Calculations on MgSc₃N (space group Pm-3m, cubic) with r²SCAN+rVV10 yield a density of 3.15 g cm⁻³, a cohesive energy Ec of 4.78 eV per atom and a Fermi-level density of states of 0.78 per eV per atom.
With r²SCAN+rVV10, we obtain for NiNaP (space group P4/nmm, tetragonal) a density of 3.90 g cm⁻³, a cohesive energy Ec of 3.70 eV per atom and a Fermi-level density of states of 0.60 per eV per atom.
With r2SCAN, we obtain for Co₈H (space group P-3m1, trigonal) a density of 8.89 g cm⁻³, a cohesive energy Ec of 4.43 eV per atom and a Fermi-level density of states of 0.72 per eV per atom.
With r2SCAN, we obtain for Sr₄LiB₃N₆ (space group Im-3m, cubic) a density of 3.81 g cm⁻³, an energy relative to competing phases of -39 meV per atom and a cohesive energy Ec of 5.28 eV per atom. When it is measured, the density is 3.797 g/cm³ (cubic, X-ray density).
Calculations on PtLi₄As₂ (space group Pnnm, orthorhombic) with r2SCAN yield a density of 5.41 g cm⁻³ and a cohesive energy Ec of 3.13 eV per atom.
Calculations on β-gallium(III) oxide with r2SCAN yield a density of 5.93 g cm⁻³, an energy relative to competing phases of -343 meV per atom and a cohesive energy Ec of 4.93 eV per atom. Experiment gives it a density of 5.88 g/cm³ (beta) and a cohesive energy of 4.94 eV per atom (heats of formation).
With r²SCAN+rVV10, we obtain for K₅Cs₂O₂I₃ (space group I4/mmm, tetragonal) a density of 3.49 g cm⁻³, an energy relative to competing phases of 1 meV per atom and a cohesive energy Ec of 2.86 eV per atom.
With r²SCAN+rVV10, we obtain for rhombohedral antimony triselenide a density of 5.87 g cm⁻³, an energy relative to competing phases of 17 meV per atom and a cohesive energy Ec of 3.01 eV per atom. When Sb2Se3 (Pnma) is measured, the density is 5.81 g/cm³ (300 K) and the cohesive energy is 2.82 eV per atom (heats of formation).
Calculations on Ga₃CuPd₂Zr₃ (space group P-62m, hexagonal) with r2SCAN yield a density of 8.21 g cm⁻³, a cohesive energy Ec of 4.85 eV per atom and a Fermi-level density of states of 0.538 per eV per atom.
With r²SCAN+rVV10, we obtain for CrSiO₅ (space group Cmc2₁, orthorhombic) a density of 2.68 g cm⁻³, an energy relative to competing phases of 51 meV per atom and a cohesive energy Ec of 5.49 eV per atom.
Calculations on AlInP₂ (space group P-4m2, tetragonal) with PBEsol yield a density of 3.719 g cm⁻³, an average nearest-neighbour interatomic distance of 2.420 Å, an a of 4.008 Å, a lattice constant c of 5.664 Å and a mean In-site bond distance (CN = 4) of 2.527 Å.
With r2SCAN, we obtain for BeMoSi (space group P4/nmm, tetragonal) a density of 6.05 g cm⁻³, a cohesive energy Ec of 4.85 eV per atom and a Fermi-level density of states of 0.578 per eV per atom.
Calculations on RuCoP (space group P4/nmm, tetragonal) with r2SCAN yield a density of 8.93 g cm⁻³, an energy relative to competing phases of 34 meV per atom, a cohesive energy Ec of 5.26 eV per atom and a Fermi-level density of states of 0.29 per eV per atom.
With r2SCAN, we obtain for Fe₄Ba₄O₁₁ (space group C2/m, monoclinic) a density of 5.93 g cm⁻³ and a cohesive energy Ec of 5.30 eV per atom.
Calculations on MnRb₂Br₅ (space group P4/mmm, tetragonal) with r²SCAN+U yield a density of 3.65 g cm⁻³.
With r2SCAN, we obtain for AuPt (space group R3m, rhombohedral) a density of 19.90 g cm⁻³, an energy relative to competing phases of 27 meV per atom, a cohesive energy Ec of 4.52 eV per atom and a Fermi-level density of states of 0.95 per eV per atom.
Calculations on wurtzite MgTe (space group P63mc) with PBEsol yield a density of 3.784 g cm⁻³, an average nearest-neighbour interatomic distance of 2.786 Å, an a of 4.559 Å, a lattice constant c of 7.407 Å and a mean Mg-site bond distance (CN = 4) of 2.787 Å. Experiment gives it a density of 3.86 g/cm³ (wurtzite, calculated (X-ray) density) and a = 4.529 Å (wurtzite).
With r²SCAN+rVV10, we obtain for Fe₂Cs₃O₄ (space group Immm, orthorhombic) a density of 4.49 g cm⁻³ and a cohesive energy Ec of 4.11 eV per atom.
Calculations on KLi2PS4 (space group I-42m) with r2SCAN yield a density of 2.06 g cm⁻³, an energy relative to competing phases of -18 meV per atom and a cohesive energy Ec of 3.53 eV per atom.
Calculations on Ba3CeTe7 (space group Imm2) with r²SCAN+rVV10 yield a density of 5.77 g cm⁻³, an energy relative to competing phases of 60 meV per atom and a cohesive energy Ec of 4.12 eV per atom.
With r²SCAN+rVV10, we obtain for cubic perovskite CsMgCl3 (space group Pm-3m) a density of 3.42 g cm⁻³, an energy relative to competing phases of 13 meV per atom and a cohesive energy Ec of 3.64 eV per atom. Experimentally, CsMgCl3 (hexagonal, CsNiCl3 type, P63/mmc) has a density of 3.09 g/cm³ (single crystal, X-ray density).
With r2SCAN, we obtain for lithium tetrafluoroaurate (LiAuF₄) (space group C2/c, monoclinic) a density of 6.04 g cm⁻³, an energy relative to competing phases of -92 meV per atom and a cohesive energy Ec of 3.34 eV per atom.
Calculations on TiFeCsO₄ (space group R-3m, rhombohedral) with r²SCAN+U yield a density of 3.30 g cm⁻³ and an energy relative to competing phases of 56 meV per atom.
Calculations on A-site-ordered perovskite Fe₄Cu₃NdO₁₂ with r²SCAN+U yield a density of 6.14 g cm⁻³ and an energy relative to competing phases of 0 meV per atom.